First-principles data

Ba2O6TiZr [Fm-3m, cubic], Ba-site La (La_Ba) by r²SCAN with HSE06 band edges (remark: further charges may be stable) → E(+/0) - E_VBM 3.80 eV, donor ionization energy (+/0) 0.07 eV
Cs4Te4V [P42/nmc, tetragonal] by r²SCAN+rVV10 → V NQCC (absolute value) 6.97 MHz, position of the highest-frequency peak in the vanadium NQR spectrum 1.49 MHz, Vzz at the Te nucleus 9.73 ×10²¹ V/m², asymmetry parameter η of the Te EFG tensor 0.61